Simulation summary

## Na7Gd3O6(O2)2 [P-3m1, no. 164]
r²SCAN results
largest atomic moment: 6.86 μB
magnetisation: 0.00 T
lead of parallel spins over the best other order: -4.7 meV per magnetic atom

## LiMn4Zn4Ge4 [Imm2, no. 44]
r²SCAN results
remark: the magnetic order is undecided
largest atomic moment: 3.38 μB
magnetisation: 0.00 T
size of the spin polarisation at Fermi level: 0.0 %
lead of parallel spins over the best other order: -2.2 meV per magnetic atom

## NaMn2N2 [I4/mmm, no. 139]
r²SCAN results
largest atomic moment: 2.96 μB
magnetisation: 0.00 T
size of the spin polarisation at Fermi level: 0.0 %
lead of parallel spins over the best other order: -362.7 meV per magnetic atom

## KY2NiO5 [Pnma]
r2SCAN+U results
remark: the magnetic order is undecided
largest atomic moment: 0.94 μB
magnetisation: 0.10 T
lead of parallel spins over the best other order: 0.0 meV per magnetic atom